First-principles data

formula & space group & method & remark & carrier thermal conductivity at room temperature according to the Wiedemann–Franz law [W/m-K] & B/G & longitudinal wave speed c$_L$ [km/s] & shear-wave speed c$_s$ [km/s] & average sound speed v$_{avg}$ [km/s] & Θ$_D$ [K] & κ$_L$,min [W/m-K] \\
\hline
ScRhPt2 & P4/mmm & r2SCAN & metallic, and in good metals electrons carry most of the heat & 59 & 1.98 & 4.99 & 2.74 & 3.05 & 366 & 0.94 \\